Simulation summary

A (10-11)-oriented surface of hexagonal Sc<sub>3</sub>As<sub>2</sub>Te (P6<sub>3</sub>/mmc, no. 194) (terminated by Te (out of AsTe) over Sc (out of 3 Sc), Sc, As (out of AsTe) and As and, on the other side, terminated by Te (out of AsTe) over 2 Sc (out of 3 Sc), Sc, As (out of AsTe) and As) was studied in r²SCAN, where its avg. surface energy γ<sub>s</sub> equals 1.09 J m-2 and its half the trace of the mean surface stress tensor (tensile positive) equals 1.0 N/m. The (110) surface of Ta5B2P (I4/mcm) (ending in Ta2P2 over 2 Ta and, on the other side, ending in 2 Ta over B) was studied in r²SCAN, where its avg. surface energy γ<sub>s</sub> equals 3.30 J m-2 and its half the trace of the mean surface stress tensor (tensile positive) equals 4.1 N/m.